First-principles data

formula, symmetry, theory, remark, result
Ag2FeCuP2O8, P-4, revPBE0, doubtful: it relaxed to a cell whose proportions differ from the given one's by over 8%, volume of the conventional unit cell 203.7 Å³; number of atoms in the cell 14; volume per atom 14.55 Å³
Y3Cu4Si2, C2/m, DFT-r2SCAN, -, volume of the conventional unit cell 332.3 Å³; number of atoms in the cell 18
Ru5Mo3, P4/mmm, SevenNet-l3i5 (machine-learned potential), -, volume of the conventional unit cell 117.9 Å³; number of atoms in the cell 8
Ag2ScBO4, I-4, vdW-DF3-opt2, -, volume of the conventional unit cell 194.1 Å³; number of formula units Z 2
CaCuOS, Pmmm, PBE+D4, -, volume of the conventional unit cell (Z = 1) 65.53 Å³; volume per atom 16.38 Å³
PdS2O7, I4/m, vdW-DF-cx, -, volume of the conventional unit cell (Z = 8) 1312 Å³; volume per atom 16.40 Å³
MgZnSi2O6, R3, MACE-MPA-0 (machine-learned potential), -, volume of the conventional unit cell (hexagonal axes) 275.4 Å³; number of formula units Z 3
γ-Si3N4, Fd-3m, vdW-DF-C09, -, volume of the conventional unit cell 473.4 Å³; number of atoms in the cell 56